Q: What does r2SCAN meta-GGA give for Zr₂Ir₃Pt₃ (space group No. 194)?
A: The cell volume V is 253.4 Å³ and the number of formula units Z is 2.

Q: What does CHGNet 0.3.0 (machine-learned potential) give for PdNiGe₂ (space group No. 11)?
A: The unit cell volume (8 atoms) is 122.2 Å³.

Q: What does DFT (PBEsol) give for KNa₂Sb (space group No. 225)?
A: The unit cell volume is 454.1 Å³ and the number of atoms in the cell is 16.

Q: What does MACE-MPA-0 (machine-learned potential) give for Al2In2PAs2Sb (space group Pmm2)?
A: The unit-cell volume is 215.1 Å³ and the number of formula units Z is 1.

Task: estimate the r2SCAN meta-GGA result for LiMg₂GaS₄ (space group No. 121).
Answer: volume of the unit cell 343.2 Å³, number of formula units Z 2 and volume per atom 21.45 Å³

Q: What does r2SCAN meta-GGA give for Li₂ScNbSn₂ (space group No. 164)?
A: The cell volume (Z = 1) is 111.1 Å³.

Q: What does DFT (PBEsol) give for wurtzite InSb (space group No. 186)?
A: The conventional cell volume is 138.7 Å³ and the number of formula units Z is 2.

Task: estimate the DFT (PBEsol) result for GaAlN₂ (space group No. 160).
Answer: volume of the unit cell (hexagonal axes) 131.1 Å³, number of formula units Z 3 and volume per atom 10.92 Å³

Task: estimate the r2SCAN+rVV10 result for C₁₅H₁₂N₂O₃ (space group No. 4).
Answer: cell volume V (Z = 2) 635.5 Å³

Task: estimate the RPBE result for 3C-SiC (space group No. 216).
Answer: volume of the unit cell 85.54 Å³, number of atoms in the cell 8 and volume per atom 10.69 Å³

Task: estimate the WC result for Pt₃Au₂ (space group No. 164).
Answer: volume of the unit cell (Z = 1) 80.22 Å³

Task: estimate the r2SCAN meta-GGA result for ScW₂C₃ (space group No. 166).
Answer: volume of the unit cell (hexagonal axes, 18 atoms) 193.7 Å³

Q: What does DFT (PBE) give for BAlN₂ (space group No. 156)?
A: The volume of the conventional unit cell (12 atoms) is 99.69 Å³.

Q: What does PET-OMAD-S (machine-learned potential) give for ordered Sc₀.₅In₀.₅N (space group No. 166)?
A: The unit-cell volume (hexagonal axes, 12 atoms) is 142.1 Å³ and the volume per atom is 11.84 Å³.

Q: What does PET-OMat-S (machine-learned potential) give for ordered Mg₀.₂₅Zn₀.₇₅O (space group No. 221)?
A: The volume of the conventional unit cell (8 atoms) is 80.68 Å³.

Task: estimate the DFT-LDA result for MgIn2Se4 (space group R-3m).
Answer: cell volume (hexagonal axes) 547.7 Å³ and number of atoms in the cell 21

Q: What does r2SCAN+U give for W₁₁MoO₃₆ (space group No. 47)?
A: The unit-cell volume is 716.6 Å³ and the number of formula units Z is 1.

Task: estimate the HSE06+D3 result for RnF3 (space group P21/c).
Answer: unit cell volume (16 atoms) 325.8 Å³

Task: estimate the DFT (PBEsol) result for Tl2RhF6 (space group Fm-3m).
Answer: unit-cell volume 605.9 Å³ and number of formula units Z 4

Q: What does DFT (PBEsol) give for SrHg2O3 (space group Immm)?
A: The volume of the unit cell is 187.1 Å³ and the number of formula units Z is 2.

Q: What does MACE-MPA-0 (machine-learned potential) give for LaCrO₄ (space group No. 88)?
A: The cell volume (24 atoms) is 330.9 Å³.

Task: estimate the DFT (PBEsol) result for GaBPSb (space group No. 156).
Answer: volume of the unit cell 75.72 Å³, number of formula units Z 1 and volume per atom 18.93 Å³

Q: What does SevenNet-0 (machine-learned potential) give for Cd₂SeTe (space group No. 115)?
A: The unit-cell volume is 132.3 Å³ and the number of formula units Z is 1.

Task: estimate the r2SCAN meta-GGA result for Mg₃IrCu₂In₃ (space group No. 189).
Answer: cell volume V 161.3 Å³ and number of atoms in the cell 9

Task: estimate the DFT-LDA result for alpha-B.
Answer: unit-cell volume (hexagonal axes) 250.5 Å³ and number of atoms in the cell 36

Task: estimate the r2SCAN meta-GGA result for K2UW2O10 (space group Pnma).
Answer: cell volume V (60 atoms) 921.0 Å³

Task: estimate the BLYP result for Ni₃Sn₄ (space group No. 12).
Answer: volume of the unit cell 275.9 Å³ and number of atoms in the cell 14

Task: estimate the PET-OMAD-S (machine-learned potential) result for TaRhCu (space group No. 107).
Answer: volume of the unit cell 85.37 Å³ and number of formula units Z 2

Task: estimate the r2SCAN meta-GGA result for Li₄NbO₅ (space group No. 15).
Answer: cell volume V (Z = 4) 370.0 Å³ and volume per atom 9.250 Å³

Q: What does HSE06 hybrid DFT give for scheelite HfGeO₄?
A: The volume of the unit cell is 247.4 Å³, the number of formula units Z is 4 and the volume per atom is 10.31 Å³.

Task: estimate the r2SCAN meta-GGA result for TlGa(BO₃)₂ (space group No. 148).
Answer: volume of the unit cell (hexagonal axes) 298.5 Å³, number of formula units Z 3 and volume per atom 9.950 Å³

Q: What does HSE06+D3 give for HfZrTiS₃Se₃ (space group No. 146)?
A: The unit cell volume (hexagonal axes) is 624.4 Å³ and the number of formula units Z is 3.